When tetragonal SrMnN$_2$ (I$\bar{4}$2d, no. 122) is calculated with r2SCAN meta-GGA, the conventional cell volume (16 atoms) is 225.9 Å³ and the volume per atom is 14.12 Å³.

When CaAcN3 (Cm) is calculated with DFT (PBEsol), the unit cell volume is 162.5 Å³ and the number of atoms in the cell is 10.

We ran r2SCAN meta-GGA on hexagonal ZrMn$_6$Ga$_2$Sn$_4$ (P6/mmm, no. 191) and found that its unit cell volume is 233.2 Å³, its number of formula units Z is 1 and its volume per atom is 17.94 Å³.

When tetragonal Ta$_2$Pt (I4/mmm, no. 139) is calculated with PET-OMat-S (machine-learned potential), the unit cell volume is 102.7 Å³ and the number of formula units Z is 2.

We ran r2SCAN meta-GGA on monoclinic Nb$_2$TaMo$_2$W$_4$ (C2/m, no. 12) and found that its unit cell volume (18 atoms) is 295.6 Å³.

When Mg4Rh7P6 (Im-3m) is calculated with r2SCAN meta-GGA, the volume of the unit cell is 483.5 Å³, the number of atoms in the cell is 34 and the volume per atom is 14.22 Å³.

We ran r2SCAN meta-GGA on tetragonal Pt$_4$Ag$_3$ (I4/mmm, no. 139) and found that its conventional cell volume is 224.0 Å³ and its number of formula units Z is 2.

When zinc aluminate spinel is calculated with r2SCAN meta-GGA, the unit cell volume (Z = 8) is 527.5 Å³ and the volume per atom is 9.420 Å³.

We ran DFT (PBEsol) on trigonal SrLaPd$_2$As$_2$ (P$\bar{3}$m1, no. 164) and found that its cell volume V (6 atoms) is 134.1 Å³.

When hexagonal yttrium monochloride (P6$_3$mc, no. 186) is calculated with r²SCAN+rVV10, the unit cell volume (4 atoms) is 103.8 Å³.

We ran r2SCAN meta-GGA on orthoferrite SmFeO3 (Pnma) and found that its conventional cell volume is 232.2 Å³ and its number of atoms in the cell is 20.

We ran r2SCAN meta-GGA on cubic PaSi$_3$ (Pm$\bar{3}$m, no. 221) and found that its unit cell volume is 68.96 Å³, its number of formula units Z is 1 and its volume per atom is 17.24 Å³.

When tetragonal YLF (I4$_1$/a, no. 88) is calculated with r²SCAN0, the unit-cell volume (Z = 4) is 281.5 Å³.

We ran DFT-LDA on Cd3In2SiO8 (Cm) and found that its unit cell volume (28 atoms) is 354.7 Å³ and its volume per atom is 12.67 Å³.

We ran HSEsol+SOC on Zr2TaVGe2 (Immm) and found that its volume of the unit cell (12 atoms) is 206.1 Å³.

When monoclinic Zr$_3$TiTe$_8$ (P2/m, no. 10) is calculated with PBE+D3(BJ) (remark: doubtful), the unit cell volume is 327.9 Å³, the number of formula units Z is 1 and the volume per atom is 27.33 Å³.